Task: estimate the DFT-r2SCAN result for LaRh2ZnSi [P4/nmm, no. 129].
Answer: reflection dip wavelength λ_dip 480 nm and reflectance at the local minimum of the reflection spectrum 48 %

Q: What does DFT-r2SCAN give for ScHfZr4 [Immm, no. 71]?
A: The reflection dip wavelength λ_dip is 600 nm and the reflectance at the local minimum of the reflection spectrum is 53 %.

Task: estimate the DFT-r2SCAN result for Ca6In5Al [Cmmm, no. 65].
Answer: reflection dip wavelength λ_dip 520 nm and reflectance at the local minimum of the reflection spectrum 49 %

Task: estimate the DFT-r2SCAN result for NiRhGa2 [P4/mmm, no. 123].
Answer: reflection dip wavelength λ_dip 570 nm and reflectance at the local minimum of the reflection spectrum 47 %

Q: What does DFT-r2SCAN give for YCoNiSi2 [I-4m2, no. 119]?
A: The reflection dip wavelength λ_dip is 500 nm and the reflectance at the local minimum of the reflection spectrum is 35 %.

Task: estimate the DFT-r2SCAN result for ScHfRu2 [P4/mmm, no. 123].
Answer: reflection dip wavelength λ_dip 440 nm and reflectance at the local minimum of the reflection spectrum 43 %

Task: estimate the DFT-r2SCAN result for Li2SbSe3 [C2/m].
Answer: reflection dip wavelength λ_dip 540 nm and reflectance at the local minimum of the reflection spectrum 23 %

Q: What does DFT-r2SCAN give for Mg2CuAu9 [P4/mmm, no. 123]?
A: The reflection dip wavelength λ_dip is 510 nm and the reflectance at the local minimum of the reflection spectrum is 46 %.

Task: estimate the DFT-r2SCAN result for Sc8P4S3 [C2/m, no. 12].
Answer: reflection dip wavelength λ_dip 630 nm and reflectance at the local minimum of the reflection spectrum 24 %

Q: What does DFT-r2SCAN give for Y3Ir2Au [P4/mmm, no. 123]?
A: The reflection dip wavelength λ_dip is 450 nm and the reflectance at the local minimum of the reflection spectrum is 32 %.

Q: What does DFT-r2SCAN give for Pd3AuAl4 [R3, no. 146]?
A: The reflection dip wavelength λ_dip is 560 nm and the reflectance at the local minimum of the reflection spectrum is 46 %.

Task: estimate the DFT-r2SCAN result for Ni2GaSi3 [C2221, no. 20].
Answer: reflection dip wavelength λ_dip 550 nm and reflectance at the local minimum of the reflection spectrum 47 %